Calculated properties

Calculations on tetragonal CaHf2Pt2 (I4/mmm, no. 139) with rVV10 yield a calculated band gap of 0.00 eV.

With HSE06 hybrid DFT, we obtain for monoclinic KTlO (C2/m, no. 12) (uniaxial strain ∥ [100]: +1.6%) a calculated band gap of 1.84 eV.